WC-type MoP(10-11) deposited on tetragonal MgSiAs2(001) | r2SCAN+rVV10 | shortest interatomic distance across the interface: 2.44 Å | interface dipole Δ: -0.89 eV
K3CeAc2Se6 (potassium cerium actinium selenide) (C2/m) | r2SCAN+rVV10 | electron effective mass: 23.00 m₀
Si0.6875Ge0.3125–Si heterointerface, coherently strained to (001)-oriented Si0.75Ge0.25 | HSE06+SOC | CBM of Si relative to Si0.6875Ge0.3125: -0.252 eV | VBM of Si0.6875Ge0.3125 relative to Si: 0.204 eV | theoretical bandgap of Si0.6875Ge0.3125: 1.009 eV | theoretical bandgap of Si: 0.961 eV
Sr4Sn5Ge2 (strontium tin germanide) (P2/m) | DFT-r2SCAN | tin 5s occupation number per atom: 1.6 | band center ε_5s − E_F of occupied Sn states: -7.14 eV | tin 5p occupation number per atom: 3.1 | band center ε_5p − E_F of occupied Sn states: -2.32 eV | germanium 4s occupation number per atom: 1.5 | band center ε_4s − E_F of occupied Ge states: -8.83 eV
Ta6O13(TeO3)2 (P6_3/m), hydrogen at an interstitial site (H_i) | r2SCAN+rVV10 with HSE06 band edges (remark: further charges may be stable) | (+/-) transition level above the valence band: 3.55 eV | (+/-) transition level below the conduction band: 0.78 eV
Fr2TaPo3O12 (R-3m) | DFT-r2SCAN | position of the reflectivity dip: 600 nm | reflectivity at the bottom of the spectral dip: 14 %
Al2TeSe2 (I4_1md), tellurium-on-selenium antisite (TeSe) | r2SCAN+rVV10 with HSE06 band edges (remark: further charges may be stable) | E_ZPL (hole capture, initial charge -2): 3.02 eV | structural relaxation energy after a defect of charge -2 captures a hole: 0.96 eV | mean phonon energy ħω for hole capture at q = -2: 27 meV | lower bound on the Huang–Rhys factor S for hole capture in charge state -2: 35.8 | classical hole capture barrier (q = -2): 1.10 eV | emission peak energy for radiative hole capture in charge state -2: 2.06 eV
amorphous Co82Zr18 | DFT-r2SCAN (remark: a learned potential made the glass) | harmonic phonon specific heat at 500 K: 0.376 J/g·K | harmonic phonon specific heat at 600 K: 0.379 J/g·K
amorphous Sn52Ge28W20 oxide | r2SCAN+rVV10 (remark: a learned potential made the glass) | density ρ: 5.82 g/cm³
Al2MoO6 (aluminum molybdenum oxide) (P4_2/mnm) | DFT-r2SCAN | magnetic moment: 0.00 μB per atom
hafnium dioxide (Pmn2_1) | DFT-r2SCAN | gravimetric heat capacity at constant volume (298 K): 0.268 J/g·K
Ti2PSe2, two-dimensional (2D) nanosheet, 2L, θ = 180°, Se atop P | HSE06+D3(BJ) | WF: 5.35 eV
intermetallic Cr5Mn (Cmmm) | DFT-r2SCAN | shear modulus μ: 84.7 GPa | Young modulus: 186 GPa | ν: 0.10 | density ρ: 6.53 g/cm³ | inverse volume compressibility: 75.9 GPa | A_U: 0.71
TiNbSi4 (F222), -3.6% uniaxial strain along [010] | DFT-PBEsol | theoretical E_g: 0.00 eV
Ni5Ge3 (nickel germanide) (C2/c), (101) surface plane, outermost layer NiGe, subsurface Ni3Ge | DFT-r2SCAN | WF: 4.91 eV
V3CoRh2 (Cmmm) | DFT-r2SCAN | Co-site V_zz: 0.66 ×10²¹ V/m² | electric field gradient asymmetry η at the cobalt nucleus: 0.13 | Co NQCC (absolute value): 6.73 MHz | frequency of the uppermost Co NQR line: 1.44 MHz
intermetallic MgCoSn4 (P4/mmm) | DFT-r2SCAN | average Mg Bader charge: 1.50 e | average Co Bader charge: -0.45 e | average Sn Bader charge: -0.26 e
C10H12CoNO7P (P-1) | r2SCAN+rVV10 | carbon 2p occupation number per atom: 2.5 | VBM-referenced center of mass of the occupied C 2p partial DOS: -6.76 eV | phosphorus 3p occupation number per atom: 1.3 | VBM-referenced center of mass of the occupied P 3p partial DOS: -6.74 eV | oxygen 2p occupation number per atom: 4.8 | VBM-referenced center of mass of the occupied O 2p partial DOS: -5.21 eV
NaMgHSe (R-3m) | DFT-r2SCAN | V/N: 20.7 Å3/atom
GdAgOTe (P4/nmm) | DD-r2SCANH | magnetic moment: 1.75 μB per atom
CaHgBr2 (calcium mercury bromide) (R-3m), (11-20) surface plane, thickness t = 8.3 Å | DFT-PBEsol | surface energy: 0.18 J/m^2
Pt2Te (platinum telluride) (P6_3/mmc) | DFT-r2SCAN | ρ (I ∥ a) at 300 K: 18 μΩ·cm | ρ_c(300 K): 12 μΩ·cm
AgCrP2Se6 (C2) | r2SCAN+rVV10 and PBEsol+U | square of the largest thickness-shear coupling factor k: 0.1 % | largest effective e_31 of a substrate-clamped film: 0.08 C/m2 | energy-harvesting figure of merit FOM_max: 0.04 GPa
Ba3In2O6 (barium indium oxide) (I4/mmm), (001) surface plane | DFT-r2SCAN | surface energy: 0.67 J/m^2